Calculations on SnSTe (I212121) (-3% uniaxial strain along [100]) with SG4 yield a lowest optical phonon at the zone centre (negative if imaginary) of -30.66 cm⁻¹.